We ran r2SCAN meta-GGA on Pd₁₁Mn (Immm) (ferromagnetic (110) sheets with alternating magnetization) (remark: doubtful: it includes the strain energy of another functional's geometry) and found that its energy relative to the ferromagnetic start is 73.67 meV per Mn atom.